First-principles data

formula  symmetry  method  density-of-states mass of the holes by G0W0 [mₑ]
SnO2  No. 60  G0W0 from r2SCAN, with spin-orbit coupling where it matters, at 300 K  5.23